Q: What does r2SCAN+rVV10 with HSE06 band edges give for an antimony interstitial in orthorhombic diantimony triselenide (at the chemical potential limit most favorable to the defect) (remark: further charges may be stable; The perfect crystal gains by a distortion that a defect or a carrier set off in another calculation, so it is probably unstable at 0 K, and these numbers are for the undistorted form)?
A: The ΔE$_{f}$(q = +3) with the Fermi energy at the VBM is 0.68 eV, the ΔE$_{f}$(q = +2) with the Fermi energy at the VBM is 0.79 eV, the ΔE$_{f}$(q = +1) with the Fermi energy at the VBM is 0.76 eV, the ΔE$_{f}$(q = 0) with the Fermi energy at the VBM is 1.51 eV and the ΔE$_{f}$(q = -1) with the Fermi energy at the VBM is 2.49 eV.

Task: estimate the r2SCAN meta-GGA result for Cs2HfGe3O9 in P63/m.
Answer: vibrational free energy at 50 K 64 meV/atom, vibrational free energy at 100 K 61 meV/atom, vibrational free energy at 200 K 47 meV/atom, vibrational free energy at 298 K 25 meV/atom, vibrational free energy at 600 K -78 meV/atom and vibrational free energy at 1000 K -270 meV/atom

Task: estimate the r2SCAN meta-GGA result for tetragonal Zr$_{5}$Cu$_{3}$ in #123 (remark: metallic, and in good metals electrons carry most of the heat).
Answer: K/G 2.59, compressional wave velocity 4.96 km/s, transverse speed of sound 2.50 km/s, mean acoustic wave velocity 2.81 km/s, Debye temp. 314 K and κ$_{min}$ 0.78 W/mK

Task: estimate the HSE06 hybrid DFT result for orthorhombic TiRh$_{5}$ in #65 (under 5 GPa pressure).
Answer: V/N 13.5 Å3/atom

Task: estimate the r2SCAN+rVV10 result for Rh(111) on MgF2(101) (rutile structure) (remark: this method failed a lab check: a work of adhesion's change between two substrates).
Answer: ideal work of separation (W$_{sep}$) 0.57 J m-2, work of adhesion (limited to the metal's work of cohesion) 0.57 J m-2 and equilibrium contact angle 142 deg

Q: What does r2SCAN meta-GGA give for the (116) surface of tetragonal Ca$_{2}$YW$_{2}$O$_{8}$(AsO$_{4}$) in #88 (outermost layer O, subsurface O, O and O)?
A: The specific surface energy is 0.88 J m-2.

Q: What does r2SCAN meta-GGA give for orthorhombic BaSr$_{3}$Ca$_{2}$ in #63?
A: The net magnetic moment μ is 0.22 Bohr magnetons per atom.

Task: estimate the r2SCAN+rVV10 result for BaSe (100)/Ca$_{3}$Ti$_{2}$O$_{7}$ (100).
Answer: separation work 0.546 J m-2, shortest interatomic distance across the interface 2.70 Å and interface dipole 0.562 eV

Task: estimate the r2SCAN meta-GGA result for YScCS in R3m.
Answer: a 3.591 Å, unit cell dimension c 18.40 Å, crystallographic density D$_{x}$ 4.312 g/cc and average nearest-neighbor distance 2.488 Å

Measurements on KMnF3 (perovskite, Pm-3m) find a density of 3.42 g/cm³.
Q: What does r2SCAN+U give for orthorhombic potassium trifluoromanganate in #62?
A: The energy above the ground-state hull is 0.0 meV/atom and the crystallographic density D$_{x}$ is 3.44 g/cc.

Task: estimate the r2SCAN meta-GGA result for Au4InBi in Cmcm.
Answer: n(Bi 6s) per atom summed over filled states 1.9, band center ε_6s − E$_{F}$ of occupied Bi states -10.99 eV, n(Bi 6p) per atom summed over filled states 3.1 and band center ε_6p − E$_{F}$ of occupied Bi states -3.69 eV

Q: What does r2SCAN meta-GGA give for monoclinic Cr$_{4}$MnGa in #12?
A: The maximum spin moment within an atomic sphere is 3.41 μ_B.

Task: estimate the r2SCAN meta-GGA result for the (001) surface of orthorhombic zirconium digermanide in #63 (outermost layer ZrGe$_{2}$, subsurface ZrGe$_{2}$).
Answer: directionally averaged tensile surface stress 2.0 N/m

Q: What does r2SCAN+SOC give for holes in Sr2GaNbO6 in I4/m?
A: The Seebeck coefficient at room temperature and a carrier concentration of 1e+18 cm⁻³ is 725 uV/K, the Seebeck coefficient at room temperature and a carrier concentration of 1e+19 cm⁻³ is 527 uV/K, the Seebeck coefficient at room temperature and a carrier concentration of 1e+20 cm⁻³ is 330 uV/K and the Seebeck coefficient at room temperature and a carrier concentration of 1e+21 cm⁻³ is 143 uV/K.

Task: estimate the r2SCAN+rVV10 result for zirconium lanthanum oxynitride glass (Zr$_{0.85}$La$_{0.15}$O$_{1.172}$N$_{0.502}$) (remark: a learned potential made the glass).
Answer: minimum thermal conductivity at room temperature (Cahill-Pohl model) 0.98 W/mK, high-temperature amorphous limit of thermal conductivity (Cahill–Pohl) 1.1 W/mK, longitudinal wave velocity 5.66 km/s and shear wave speed 2.94 km/s

Task: estimate the r2SCAN meta-GGA result for tetragonal lithium scandium oxide in #141.
Answer: pressure coefficient dν/dP of the highest optical mode at Γ 2.68 cm⁻¹ per GPa, Grüneisen constant of the highest-wavenumber vibration at the Brillouin zone centre 0.59, pressure coefficient of the highest-frequency Raman-active mode 2.68 cm⁻¹ per GPa, bulk modulus under hydrostatic pressure 114 GPa and frequency of the highest optical mode at q = 0 neglecting LO–TO splitting 524 cm^-1